First-principles data

DFT-r2SCAN predicts that AlCu2Pt2Ti3 (Pmm2) (remark: doubtful: it includes the strain energy of another functional's geometry) has an energy of formation of -0.54 eV/atom.
PET-OMAD-S (machine-learned potential) gives Al6N3PAs2 (P3m1) an energy of formation of -0.61 eV/atom.
DFT-r2SCAN gives Ir2La3O (C2/c) an energy of formation of -1.48 eV/atom.
DFT-PBEsol gives NbLa4Se2S (Fmmm) an energy of formation of -1.19 eV/atom.
RPA@r²SCAN gives AgAuS2 (C2/m) an energy of formation of -0.10 eV/atom.
DFT-r2SCAN predicts that NiAlCr4S8 (F-43m) has an energy of formation of -1.05 eV/atom.
DFT-r2SCAN gives Ta2Mn4O9 (P-3c1) an energy of formation of -2.52 eV/atom.
DFT-r2SCAN gives MnNa2GeO4 (Pc) an energy of formation of -1.95 eV/atom.
PET-MAD-S 1.6 (machine-learned potential) predicts that AgYBaS2Te (Cmcm) has an energy of formation of -1.74 eV/atom.
WC gives Au3Cu5Sc2Ca6 (I4mm) (remark: doubtful: it includes the strain energy of another functional's geometry) an energy of formation of -0.28 eV/atom.
OFR2 gives Zr2C (P-3m1) an energy of formation of -0.72 eV/atom.
r²SCAN+D3(BJ) gives CdAt2 (P42/nmc) an energy of formation of -0.78 eV/atom.
DFT-r2SCAN gives PtCoB (Fdd2) an energy of formation of -0.14 eV/atom.
DFT-HSE06 gives stannite-type ZnCu2GeS4 an energy of formation of -0.58 eV/atom.
OFR2 gives Ba2ScTiO6 (Fm-3m) an energy of formation of -3.14 eV/atom.
In the lab, CrH (P63/mmc) shows a formation enthalpy of -6 kJ/mol (298 to 423 K). DFT-r2SCAN gives hcp CrH an energy of formation of 0.04 eV/atom.
DFT-r2SCAN predicts that Ga2Pt9Fe (P4/mmm) has an energy of formation of -0.41 eV/atom.
DFT-r2SCAN predicts that Cu16Au3AgHf4 (P-43m) has an energy of formation of -0.25 eV/atom.
DFT-PBEsol predicts that AlAgSiSe4 (I-4) has an energy of formation of -0.50 eV/atom.
DFT-r2SCAN gives PtRh2Fe3 (P4/mmm) an energy of formation of -0.23 eV/atom.
optB86b-vdW gives Mo3S5Te (Cm) (remark: doubtful: it includes the strain energy of another functional's geometry) an energy of formation of -0.91 eV/atom.
DFT-r2SCAN predicts that LiSbTeO6 (R3) has an energy of formation of -1.43 eV/atom.
DFT-r2SCAN predicts that Zn2Au9 (C2/m) has an energy of formation of -0.10 eV/atom.
DFT-r2SCAN gives NiVNb6 (I4/mmm) an energy of formation of 0.02 eV/atom.